First-principles data

Formula & Symmetry & Functional & Remark & TO phonon frequency at Γ [cm^-1] \\
\hline
Cu3N & Pm-3m & rVV10 & the highest polar mode's & 611 \\